formula; symmetry; system; functional; remark; Seebeck coefficient at 900 K (doping 1e+18 per cm³) [μV/K]; Seebeck coefficient at 900 K (doping 1e+19 per cm³) [μV/K]; Seebeck coefficient at 900 K (doping 1e+20 per cm³) [μV/K]; Seebeck coefficient at 900 K (doping 1e+21 per cm³) [μV/K]
SrBi6O4(PO4)4; P-1; electrons; HSE06 + SOC; -; -748; -550; -351; -148
calcium titanate-type magnesium aluminate; -; positive charge carriers (holes); HSE06 + SOC; -; 835; 637; 439; 245
tetragonal barium molybdate; -; positive charge carriers (holes); HSE06 + SOC; -; 869; 671; 472; 274
K2ZnGe2O6; C2221; positive charge carriers (holes); r2SCAN + SOC; -; 825; 627; 429; 234
CaBi2O4; C2/c; positive charge carriers (holes); r2SCAN + SOC; The holes are so heavy that they may hop rather than move in bands, which the calculation assumes; 788; 590; 391; 194
holmium orthovanadate; I41/amd; CB electrons; DFT-HSE06; -; -653; -455; -261; -99
Rb2AgTaS4; Fddd; CB electrons; r2SCAN + SOC; -; -788; -589; -391; -192
mercury(II) hydroxide fluoride; P212121; positive charge carriers (holes); r2SCAN + SOC; -; 797; 599; 401; 207
Sr2YTaO6; P21/c; electrons; r2SCAN + SOC; -; -733; -535; -342; -172
BeAlSiO4(OH); P21/c; holes; r2SCAN + SOC; -; 812; 614; 415; 215
silver hexafluorogermanate; P21/c; positive charge carriers (holes); HSE06 + SOC; The holes are so heavy that they may hop rather than move in bands, which the calculation assumes; 926; 727; 529; 331
BaAg2TiF8; P2/m; positive charge carriers (holes); r2SCAN + SOC; The holes are so heavy that they may hop rather than move in bands, which the calculation assumes; 798; 600; 401; 196